Simulation summary

Q: What does r2SCAN meta-GGA give for HfMoPt₄ (Pmmm)?
A: The unit cell volume is 95.52 Å³, the number of formula units Z is 1 and the volume per atom is 15.92 Å³.